Calculated properties

According to r2SCAN meta-GGA, Pd3Pt in I4/mmm has a real part of the relative permittivity at 633 nm of -20 and an imaginary dielectric function ε$_{2}$(633 nm) of 20.
At the r2SCAN meta-GGA level, the La-Zn-In compound La$_{2}$Zn$_{3}$In$_{5}$ in Ibam shows a NN Zn–In separation of 2.57 Å and a NN La–In separation of 3.36 Å.
At the r2SCAN meta-GGA level, a (11$\bar{2}$6) slab of Sc$_{2}$B$_{2}$C in R$\bar{3}$m shows a surface formation energy of 1.93 J/m².
According to r2SCAN meta-GGA, Ni$_{2}$EuSi$_{2}$N in I4/mmm has a spectral extent of optical hyperbolicity of 0.00 eV and an average interband ε₂ between 800 and 2500 nm of 27.
At the r²SCAN+rVV10 shifted to the HSE06 gap level, Cs2TlGaCl6 in Fm-3m shows an optical absorption edge at 10 μm⁻¹ (direct transitions only) of 3.97 eV, an absorption coefficient at 589 nm from direct transitions of 0.00 per μm and a maximum theoretical PV efficiency for a 0.5-micrometer-thick absorber (direct absorption only) of 0.0 %.
According to r2SCAN meta-GGA, the Fe-Co compound Fe$_{2}$Co in Cmcm has a theoretical band gap of 0.00 eV.
At the r²SCAN+rVV10 level, LiTlSrBr4 in P21/m shows an average QTAIM atomic volume of Li of 3.5 Å3, an average QTAIM atomic volume of Tl of 32.6 Å3, an average QTAIM atomic volume of Sr of 19.7 Å3 and an average QTAIM atomic volume of Br of 39.6 Å3.
At the PET-OMat-S (machine-learned potential) level, rock-salt CaTe in Fm$\bar{3}$m (biaxial ε$_{∥}$ = -2.4%, (001) plane) shows a direction-averaged lattice contribution to the thermal conductivity at 300 K of 11.31 W/m·K, a κ$_{L}$ perpendicular to c at 300 K of 12.78 W/m·K, a lattice thermal conductivity κ$_{L}$ along c at 300 K of 8.362 W/m·K and an average lattice thermal conductivity of the isotopically pure crystal at 300 K of 11.79 W/m·K.
According to optB86b-vdW, the barium strontium indium phosphide BaSrIn$_{2}$P$_{2}$ in Imma has a near-Fermi-level density of states (DOS, window half-width ≈ 0.4 eV) of 0.314 states/eV per atom.
According to r2SCAN meta-GGA, the titanium niobium carbide Ti$_{3}$NbC in C2/m has a reflectivity at 450 nm of 50 %, a reflectivity at 550 nm of 54 %, a reflectivity at 633 nm of 56 % and a reflectivity at 650 nm of 56 %.
At the r2SCAN meta-GGA level, the 2p core orbital of iron in La-Fe-Bi compound La$_{4}$FeBi$_{2}$ in I4/mmm (reference: LaFePO, in space group 129) shows a Fermi-level-referenced binding energy (BE) of 706.60 eV, a chemical shift of the core level of -0.20 eV, an initial-state CLS of -0.37 eV and a screening correction to the initial-state core-level shift of 0.18 eV.
At the r²SCAN+SOC level, CdZn2PBr3 in Pm, monoclinic shows a SOC-induced valence-band spin splitting of 0.00 meV, a SOC-induced conduction-band spin splitting of 0.00 meV and a spin-splitting parameter α of the conduction band of 0.06 eV Å.